DFT results

Tl2TaF7 (No. 15) by DFT (r2SCAN) => energy above the ground-state hull 10 meV/atom, cohesive energy per atom 4.79 eV/atom, density ρ 7.06 g/cm3, formation energy per atom including spin-orbit coupling -2.920 eV/atom
C7H14Cl2N4O2Zn (No. 2) by r2SCAN+rVV10 => calculated direct gap E_g^dir 4.71 eV
ScAs3S6 (No. 11) by r2SCAN + spin-orbit coupling (remark: The undoped crystal's own electrons and holes change the coefficient by 10 μV/K or more up to 10¹⁸ per cm³ at 600 K and up to 10¹⁹ at 900 K, and the second set's often at heavier doping and lower temperature too. Those values, of which some even have their sign reversed, hang on the gap, and on giving electrons and holes the same relaxation time. r2SCAN usually makes a gap too narrow. HSE06 gives these bands a gap of 1.25 eV) => 600 K conductivity-to-relaxation-time ratio (undoped) 0.0047 ×10¹⁸ per Ω m s, 900 K conductivity-to-relaxation-time ratio (undoped) 0.090 ×10¹⁸ per Ω m s
Ti3Sn (No. 63), strained +3.38% in shear between [100] and [010] by hybrid DFT (HSE06) => mean density of states in a window of roughly ±0.2 eV centred on E_F 0.589 states/eV per atom, energy relative to the unstrained structure 1.902 meV/atom, τ_shear 0.858 GPa
GaAs (F-43m), Cr migration by the interstitial mechanism, zinc-blende, charge +1, unpaired electrons: 5 by DFT (r2SCAN) => 3D migration barrier 0.46 eV
tetragonal TlInTe2 (No. 140) by r2SCAN + spin-orbit coupling (remark: The undoped crystal's own electrons and holes change the coefficient by 10 μV/K or more up to 10¹⁸ per cm³ at 600 K and up to 10¹⁹ at 900 K, and the second set's often at heavier doping and lower temperature too. Those values hang on the gap, and on giving electrons and holes the same relaxation time. r2SCAN usually makes a gap too narrow. HSE06 gives these bands a gap of 0.84 eV) => intrinsic thermopower at 300 K -434 μV K⁻¹, intrinsic thermopower at 600 K -234 μV K⁻¹, intrinsic thermopower at 900 K -183 μV K⁻¹
LaSnTe3 (No. 12) by r2SCAN+rVV10 => energy above the ground-state hull 111 meV/atom, cohesive energy per atom 4.03 eV/atom, density ρ 5.99 g/cm3, formation energy per atom including spin-orbit coupling -0.980 eV/atom
delafossite CuRhO2 (No. 166), gap: HSE06, wavelength: 365, period: 100, width: 30, height: 150 by Meep, on r2SCAN with the gap of HSE06 => wire-grid polarizer extinction ratio at 365 nm 15.4 dB, WGP transmission T (λ = 365 nm) 74 %